DFT results

[PET-OMat-S (machine-learned potential)] hexagonal GeO2 (P63/mmc): volume of the unit cell = 254.8 Å³, number of formula units Z = 4
[r²SCAN] monoclinic K3Na3Be4Zn2P6 (C2/m): volume of the unit cell = 714.6 Å³, number of formula units Z = 2
[r²SCAN] monoclinic TaRh2 (C2/m): volume of the unit cell = 90.73 Å³, number of formula units Z = 2
[PET-MAD-S 1.6 (machine-learned potential)] scheelite-type ZrGeO4: volume of the unit cell = 251.2 Å³, number of atoms in the cell = 24
[MACE-MPA-0 (machine-learned potential)] Ba2Cd (I4/mmm): volume of the unit cell = 280.6 Å³, number of formula units Z = 2
[GGA-PBEsol] Au2In (P63/mmc): volume of the unit cell (Z = 2) = 111.0 Å³
[PET-OMat-S (machine-learned potential)] tetragonal Pd2GaSi (P4/mmm): volume of the unit cell = 59.07 Å³, number of atoms in the cell = 4, volume per atom = 14.77 Å³
[r2SCAN-L] monoclinic ordered Y3Sc0.5In0.5N4 (P2/m): volume of the unit cell = 223.1 Å³, number of atoms in the cell = 16
[GGA-PBEsol] orthorhombic CsRbPdBr5Cl (Imm2): volume of the unit cell = 561.2 Å³, number of formula units Z = 2
[PET-MAD-S 1.6 (machine-learned potential)] In2Al3Sb5 (R3m): volume of the unit cell (hexagonal axes) = 948.0 Å³, number of formula units Z = 3
[AM05] rhombohedral AuAl (R-3m): volume of the unit cell (hexagonal axes, Z = 3) = 98.47 Å³
[r2SCAN+rVV10] monoclinic SeBr2Cl3F6 (C2/m): volume of the unit cell = 535.0 Å³, number of formula units Z = 2
[rev-vdW-DF2] orthorhombic Sn2SSe (Pmn21): volume of the unit cell = 207.6 Å³, number of formula units Z = 2
[HSE] SrOsRuO6 (P312): volume of the unit cell (9 atoms) = 123.6 Å³, volume per atom = 13.73 Å³
[r²SCAN] rhombohedral LiSn2Sb2Te (R-3m): volume of the unit cell (hexagonal axes, 36 atoms) = 1037 Å³
[PET-MAD-S 1.6 (machine-learned potential)] orthorhombic TaWMo2Ge4Si4 (Imm2): volume of the unit cell (Z = 2) = 345.3 Å³